{"compound": "intermetallic SrMg3Pd", "space_group": "P2_1/m", "method": "r2SCAN", "interband ε2 at 0.5 eV": 110, "interband ε2 at 0.75 eV": 60, "interband ε2 at 1 eV": 42, "interband ε2 at 1.25 eV": 25, "interband ε2 at 1.5 eV": 17, "interband ε2 at 2 eV": 8.1}
{"compound": "intermetallic CaSc4Ni5", "space_group": "P4/mmm", "method": "r2SCAN", "interband ε2 at 3 eV": 11, "interband ε2 at 5 eV": 9.6}
{"compound": "Ti5CuBi3", "space_group": "P63/mcm", "method": "r2SCAN", "interband ε2 at 3 eV": 12, "interband ε2 at 5 eV": 13}
{"compound": "intermetallic Ce3Ru4Al12", "space_group": "P6_3/mmc", "method": "r2SCAN", "interband ε2 at 0.5 eV": 46, "interband ε2 at 0.75 eV": 35, "interband ε2 at 1 eV": 34, "interband ε2 at 1.25 eV": 30, "interband ε2 at 1.5 eV": 27, "interband ε2 at 2 eV": 20}
{"compound": "Mo4SiB", "space_group": "P4/mcc", "method": "r2SCAN", "interband ε2 at 3 eV": 20, "interband ε2 at 5 eV": 13}
{"compound": "intermetallic SrCa3Zn2", "space_group": "P4mm", "method": "r2SCAN", "interband ε2 at 3 eV": 3.0, "interband ε2 at 5 eV": 3.5}
{"compound": "ScNi3Ge2 (scandium nickel germanide)", "space_group": "P6_3/mmc", "method": "r2SCAN", "interband ε2 at 0.5 eV": 82, "interband ε2 at 0.75 eV": 43, "interband ε2 at 1 eV": 35, "interband ε2 at 1.25 eV": 23, "interband ε2 at 1.5 eV": 17, "interband ε2 at 2 eV": 13}
{"compound": "CoNiPt", "space_group": "Imm2", "method": "r2SCAN", "interband ε2 at 3 eV": 14, "interband ε2 at 5 eV": 5.7}
{"compound": "Sr2In3Bi3", "space_group": "Pmmm", "method": "r2SCAN+rVV10", "interband ε2 at 3 eV": 7.4, "interband ε2 at 5 eV": 4.5}
{"compound": "CaYRh4Ge4", "space_group": "P4/mmm", "method": "r2SCAN", "interband ε2 at 0.5 eV": 40, "interband ε2 at 0.75 eV": 30, "interband ε2 at 1 eV": 24, "interband ε2 at 1.25 eV": 24, "interband ε2 at 1.5 eV": 19, "interband ε2 at 2 eV": 16}
{"compound": "La6Si2PBr3", "space_group": "C2/m", "method": "r2SCAN+rVV10", "interband ε2 at 0.5 eV": 8.6, "interband ε2 at 0.75 eV": 6.1, "interband ε2 at 1 eV": 12, "interband ε2 at 1.25 eV": 5.8, "interband ε2 at 1.5 eV": 4.8, "interband ε2 at 2 eV": 4.8}
{"compound": "MgHf2TiN4 (magnesium hafnium titanium nitride)", "space_group": "Imma", "method": "r2SCAN", "interband ε2 at 3 eV": 3.4, "interband ε2 at 5 eV": 4.8}
{"compound": "intermetallic LaNi4Al", "space_group": "Cmmm", "method": "r2SCAN", "interband ε2 at 3 eV": 11, "interband ε2 at 5 eV": 7.1}
{"compound": "InV2Cl6 (indium vanadium chloride)", "space_group": "P-31m", "method": "r2SCAN+U+rVV10", "interband ε2 at 3 eV": 0.22, "interband ε2 at 5 eV": 1.1}
{"compound": "Hf2OsH2 (hafnium osmium hydride)", "space_group": "I4/mmm", "method": "r2SCAN", "interband ε2 at 3 eV": 14, "interband ε2 at 5 eV": 14}
{"compound": "Ti5VC5", "space_group": "C2/m", "method": "r2SCAN", "interband ε2 at 0.5 eV": 46, "interband ε2 at 0.75 eV": 30, "interband ε2 at 1 eV": 27, "interband ε2 at 1.25 eV": 25, "interband ε2 at 1.5 eV": 24, "interband ε2 at 2 eV": 18}